BLYP gives AgCu2Al3 (P-3m1) a volume of the unit cell (6 atoms) of 92.37 Å³.
r2SCAN predicts that Lu(CO3)(OH) (No. 19) has a volume of the unit cell of 277.8 Å³, a number of formula units Z of 4 and a volume per atom of 9.920 Å³.
r2SCAN gives the copper zinc indium selenide CuZn2InSe4 (No. 8) a volume of the unit cell (16 atoms) of 378.7 Å³.
r2SCAN+rVV10 gives Sn2AgSbTe2Se2 (No. 65) a volume of the unit cell of 440.8 Å³, a number of formula units Z of 2 and a volume per atom of 27.55 Å³.
r2SCAN+rVV10 gives the lithium indium antimonide LiInSb4 (No. 22) a volume of the unit cell of 737.0 Å³ and a number of formula units Z of 4.
RPBE predicts that hcp Al (P63/mmc) has a volume of the unit cell of 33.55 Å³ and a number of atoms in the cell of 2.
AM05 predicts that MoWN2 (Imm2) has a volume of the unit cell of 79.61 Å³ and a number of atoms in the cell of 8.
r2SCAN gives the cesium hafnium zirconium nitride CsHf6Zr3N12 (No. 12) a volume of the unit cell of 708.0 Å³, a number of atoms in the cell of 44 and a volume per atom of 16.09 Å³.
r2SCAN gives the thallium scandium uranium sulfide Tl4Sc3US8 (No. 166) a volume of the unit cell (hexagonal axes, Z = 3) of 1170 Å³.
PBEsol+D3(BJ) gives silicon diselenide (No. 164) a volume of the unit cell (3 atoms) of 59.20 Å³.
r2SCAN+SOC predicts that dihafnium nitride (No. 164) has a volume of the unit cell of 46.39 Å³, a number of formula units Z of 1 and a volume per atom of 15.46 Å³.
PET-MAD-S 1.6+D3(BJ) (machine-learned potential) predicts that HfS2 (C2/m) has a volume of the unit cell of 270.5 Å³ and a number of atoms in the cell of 12.
PET-OMat-S (machine-learned potential) gives Ta4CP3 (Pm-3m) a volume of the unit cell (8 atoms) of 120.3 Å³ and a volume per atom of 15.03 Å³.
PBEsol gives Tl2Ga2SbBi3 (No. 6) a volume of the unit cell (8 atoms) of 222.0 Å³ and a volume per atom of 27.75 Å³.
r2SCAN predicts that the lanthanum ytterbium nitride LaYb2N3 (No. 194) has a volume of the unit cell (24 atoms) of 357.4 Å³.
PBEsol gives ScInGe2O7 (No. 5) a volume of the unit cell (Z = 2) of 279.7 Å³.
r2SCAN predicts that the beryllium palladium sulfide Be2PdS3 (No. 131) has a volume of the unit cell (Z = 2) of 190.8 Å³.
MACE-MPA-0+D3(BJ) (machine-learned potential) gives C15H26O3S (No. 1) a volume of the unit cell (45 atoms) of 417.4 Å³.
PBEsol predicts that the lithium silver zirconium selenide LiAg3ZrSe4 (No. 215) has a volume of the unit cell (Z = 1) of 226.7 Å³.
PBE predicts that LaNi2Si2 (I4/mmm) has a volume of the unit cell (10 atoms) of 164.4 Å³.
HSE06 predicts that BeSiAs2 (P21) has a volume of the unit cell of 452.6 Å³ and a number of formula units Z of 6.
PBEsol predicts that ordered Al0.25In0.75N (No. 215) has a volume of the unit cell of 112.6 Å³ and a number of atoms in the cell of 8.
LDA gives the strontium palladium copper germanide SrPdCuGe2 (No. 119) a volume of the unit cell of 182.4 Å³ and a number of atoms in the cell of 10.
BLYP gives Ni2TiIn (Fm-3m) a volume of the unit cell (16 atoms) of 240.3 Å³.